Calculated properties

Q: What does r2SCAN+U give for Zn2FeCr3O8 in R-3m?
A: The total magnetic moment is 0.00 μB per formula unit.

Q: What does LDA (VWN) give for USbBi in P4/nmm, no. 129?
A: The total magnetic moment is 0.00 μB per formula unit.

Q: What does r2SCAN+U give for Cs2BiCu3F12 in R-3m?
A: The total magnetic moment is 0.00 μB per formula unit.

Task: estimate the r2SCAN result for RbCO2F in P21/c.
Answer: total magnetic moment 0.00 μB per formula unit

Task: estimate the r2SCAN result for Ca2Fe2IrO8 in C2, no. 5.
Answer: total magnetic moment 0.00 μB per formula unit

Q: What does PBEsol give for Zr4VCr3Ge4 in C2/m, no. 12 (remark: doubtful)?
A: The total magnetic moment is 0.45 μB per formula unit.

Task: estimate the r2SCAN+rVV10 result for Ag3Ge5P6 in I-43m, no. 217.
Answer: total magnetic moment 0.00 μB per formula unit

Q: What does r2SCAN give for CaLaMgTaO6 in Pc, no. 7?
A: The total magnetic moment is 0.00 μB per formula unit.